Calculated properties

La2FeGaO6 in R-3 / r²SCAN / density: 6.91 g/cm³ / energy above competing phases: 18 meV/atom / cohesive energy: 6.10 eV/atom